Task: estimate the HSEsol result for PtNi₂Si₄ (R3̄m) (P = 9 GPa).
Answer: volume 13 Å³/atom

Task: estimate the GGA-PBEsol result for Ta₄Re (I4/m).
Answer: volume 17 Å³/atom